{"compound": "Ag4Sn3Se8", "space_group": "R-3m", "method": "r2SCAN+rVV10", "mean phonon frequency (Ag) [cm-1]": 80, "mean phonon frequency (Sn) [cm-1]": 120, "mean phonon frequency (Se) [cm-1]": 135}
{"compound": "Ru3Ni2", "space_group": "R-3m", "method": "MACE-MPA-0 (machine-learned potential)", "elastic constant C44 [GPa]": 122.5, "Poisson's ratio (Hill average)": 0.263, "longitudinal speed of sound in a polycrystal [km/s]": 6.370, "transverse speed of sound in a polycrystal [km/s]": 3.614, "elastic Debye temperature [K]": 509.3}